At the r2SCAN+rVV10 level, rhombohedral La4AsTe3 in R-3m, rhombohedral shows a unit-cell volume (hexagonal axes) of 783.1 Å³, a number of formula units Z of 3 and a volume per atom of 32.63 Å³.

At the r2SCAN+D3(BJ) level, trigonal TaWMo2S8 in P3m1, trigonal shows a unit-cell volume of 219.4 Å³, a number of formula units Z of 1 and a volume per atom of 18.28 Å³.

At the PET-OMAD-S (machine-learned potential) level, tetragonal LaPt2As2 in I4/mmm, tetragonal shows a unit cell volume of 199.2 Å³, a number of atoms in the cell of 10 and a volume per atom of 19.92 Å³.

According to r2SCAN+rVV10, orthorhombic Sr5As2Te2 in Cmcm, orthorhombic has a unit cell volume of 1311 Å³ and a number of formula units Z of 4.

At the SevenNet-0 (machine-learned potential) level, orthorhombic SnPtS4 in Imma, orthorhombic shows a unit-cell volume (24 atoms) of 557.4 Å³.

At the PBE+D3(BJ) level, CdHgTe2 in R3m shows a volume of the unit cell (hexagonal axes) of 419.0 Å³, a number of formula units Z of 3 and a volume per atom of 34.92 Å³.

At the GGA-PBEsol level, MgLi2SiSTe3 in Cm shows a unit-cell volume of 429.9 Å³, a number of formula units Z of 2 and a volume per atom of 26.87 Å³.

According to PET-MAD-S 1.6 (machine-learned potential), hexagonal Y2AsSb in P63/mmc, hexagonal has a unit-cell volume of 220.7 Å³ and a number of formula units Z of 2.

At the GGA-PBEsol level, eta-carbide-type Zr4Pd2O shows a unit cell volume of 1900 Å³ and a number of atoms in the cell of 112.

According to r²SCAN, tetragonal Au2Zn in I4/mmm, tetragonal has a unit cell volume (Z = 2) of 97.50 Å³.

At the GGA-PBEsol level, tetragonal NaInGa2S4 in I4/m, tetragonal shows a unit cell volume (Z = 2) of 369.3 Å³ and a volume per atom of 23.08 Å³.

At the GGA-PBE level, orthorhombic Ga2Al3P2As3 in Imm2, orthorhombic shows a conventional cell volume of 449.3 Å³ and a number of formula units Z of 2.

At the r²SCAN level, trigonal CaRh2P2 in P3221, trigonal shows a volume of the unit cell of 264.3 Å³ and a number of atoms in the cell of 15.

At the MACE-MPA-0 (machine-learned potential) level, orthorhombic HfRu2Ga in Immm, orthorhombic shows a cell volume of 123.0 Å³ and a number of formula units Z of 2.

At the r²SCAN level, monoclinic La3Au5Si2 in Cm, monoclinic shows a unit cell volume of 2314 Å³ and a number of atoms in the cell of 100.

According to GGA-PBE, orthorhombic GeScInTe4 in Cmme, orthorhombic has a unit cell volume of 855.3 Å³ and a number of atoms in the cell of 28.